Calculated properties

According to PBEsol, TiSiC2 (space group P-4m2, no. 115) (biaxial ε_∥ = -1%, (110) plane) has a strain perpendicular to the (110) plane of 1.368 %.